Formula, Symmetry, Theory, Weiss temperature θ_W [K]
VO(SeO3), P21/c, r2SCAN+U, 7.4